First-principles data

* orthorhombic Au₅K₃Pb (Imma): DFT (r2SCAN) modulus of rigidity 16.5 GPa, Young's modulus 44.2 GPa, negative ratio of transverse to axial strain 0.34, D_calc 9.12 g/cm^3, bulk modulus −V(∂P/∂V) 44.8 GPa, universal anisotropy 0.75
* orthorhombic PtTm₃ (Pnma): DFT (r2SCAN) modulus of rigidity 12 GPa, Young's modulus 34 GPa